We ran HSE on Al vacancy in ZnAl2S4 [Fd-3m] (remark: further charges may be stable) and found that its (3+/2+) CTL above the VBM is 0.21 eV, its (3+/2+) CTL below the CBM is 3.22 eV, its (2+/+) CTL above the VBM is 0.49 eV, its (2+/+) CTL below the CBM is 2.94 eV, its (+/−) CTL above the VBM is 1.40 eV and its (+/−) CTL below the CBM is 2.03 eV.

When copper in an interstitial position in orthorhombic Sn3GeO8 [Immm] is calculated with a hydrogen-like model (on r²SCAN's band mass) (remark: a hydrogen-like estimate), the donor ionization energy is 0.02 eV.

We ran HSE on Mg7Hg8ReSe8S8 [R3m] and found that its computed E_gap is 0.69 eV.

When monoclinic NiPdGaF6 [C2/c] (300 K) is calculated with r²SCAN+U, the median mean free path (MFP) of heat-conducting phonons is 14 nm, the median group velocity of heat-carrying phonons is 1.8 km s⁻¹ and the median relaxation time of heat-carrying phonons is 8.0 ps.

We ran r²SCAN on orthorhombic TaZnAl4 [Pmmm] and found that its EFG tensor eigenvalue Vzz for Ta is -22.2 ×10²¹ V/m², its EFG asymmetry parameter η at the Ta site is 0.80, its magnitude of the Ta quadrupole coupling constant is 1703 MHz, its highest Ta NQR frequency is 340 MHz, its EFG tensor eigenvalue Vzz for Zn is -5.05 ×10²¹ V/m² and its EFG asymmetry parameter η at the Zn site is 0.34.

When rhombohedral LaAlF6 [R-3m] is calculated with r²SCAN, the EFG tensor eigenvalue Vzz for La is 5.28 ×10²¹ V/m², the EFG asymmetry parameter η at the La site is 0.00, the magnitude of the La quadrupole coupling constant is 26.3 MHz, the highest La NQR frequency is 5.64 MHz, the EFG tensor eigenvalue Vzz for Al is -0.43 ×10²¹ V/m² and the EFG asymmetry parameter η at the Al site is 0.00.

We ran r²SCAN + spin-orbit coupling on negative charge carriers (e⁻) in orthorhombic K2LiAlP2 [Ibam] and found that its Seebeck coefficient S at T = 300 K and doping concentration 1e+18 cm⁻³ is -482 μV K⁻¹, its Seebeck coefficient S at T = 300 K and doping concentration 1e+19 cm⁻³ is -287 μV K⁻¹, its Seebeck coefficient S at T = 300 K and doping concentration 1e+20 cm⁻³ is -117 μV K⁻¹ and its Seebeck coefficient S at T = 300 K and doping concentration 1e+21 cm⁻³ is -61 μV K⁻¹.

When tetragonal Hg4S2SeTe [P-4m2] is calculated with HSE, the computed E_gap is 0.00 eV.

We ran r²SCAN with HSE06 band edges on an antimony-for-germanium substitution in clinopyroxene CaZnGe2O6 (remark: further charges may be stable) and found that its free-to-bound emission linewidth at 300 K (hole capture in charge state -1) is 0.68 eV.

When rhombohedral Li3GeS2(01-15) surface [R-3m] is calculated with r²SCAN (remark: perhaps lowered by a distortion), the surface energy γ is 0.48 J/m².

When VAu [P4/nmm] is calculated with HSE, the computed E_gap is 0.00 eV.

We ran r²SCAN on tetragonal BaSr2In2O6 [I4mm] and found that its effective mass of electrons in the (001) plane is 0.29 m_0 and its effective electron mass in the c direction is 0.68 m_0.

We ran HSE on the zinc 2p3/2 core state in wurtzite-derived Zn2PN3 and found that its EB referred to the valence-band maximum (VBM) is 1017.33 eV.

We ran r²SCAN+rVV10 on rhombohedral ScSb3Te6 [R-3m] and found that its scandium phonon band centre is 172 cm^-1, its antimony phonon band centre is 93 cm^-1 and its tellurium phonon band centre is 92 cm^-1.

We ran r²SCAN on monoclinic SrAu6Ge2 [C2/m] and found that its Sr 4d contribution to N(EF) in states per eV per Sr atom is 0.30, its Au 5d contribution to N(EF) in states per eV per Au atom is 0.081, its Ge 4s contribution to N(EF) in states per eV per Ge atom is 0.064 and its Ge 4p contribution to N(EF) in states per eV per Ge atom is 0.44.

When WFeRh2 [I4/mmm] is calculated with r²SCAN, the local magnetic moment on W is -0.25 μ_B, the local magnetic moment on Fe is 2.95 μ_B and the local magnetic moment on Rh is 0.15 μ_B.

When tetragonal Ce2CdO2Se2 [P4_2/nmc] is calculated with r²SCAN, the formation enthalpy is -2.57 eV/atom.

When trigonal NiMn2O6(10-11) surface [P-31m] (top layer O, then O and Mn) is calculated with r²SCAN, the direction-averaged surface stress (tensile positive) is 2.0 N/m.

We ran r²SCAN on rhombohedral Cu3Ti3NbO12 [R-3] and found that its electronic DOS at the Fermi energy is 0.15 per eV per atom.

When a neutral Hf vacancy (next to 3 C and 3 N) in Hf3ZrC2N2 [C2/m] (32-atom cell) is calculated with r²SCAN+D3(BJ), the density of states within about 0.4 eV of the Fermi energy is 0.170 states/eV per atom.

We ran r²SCAN with HSE06 band edges on C on Si's site in Al4SiC4 [P63mc] and found that its full width at half maximum of the emission band at 300 K for electron capture at charge +1 is 0.55 eV.

When Tm4B6O15 [C2/c] is calculated with r²SCAN, the volume is 9.2 Å3/atom.

We ran r²SCAN on tetragonal W4AlGe [I422] (lattice fixed to that of Ta4AlGe) and found that its minimum optical phonon frequency ω_min at the Γ point (imaginary modes negative) is 72.78 cm^-1.

When orthorhombic CaZn [Cmcm] is calculated with r²SCAN (remark: without LO-TO splitting), the top zone-centre optical mode is 184 cm^-1.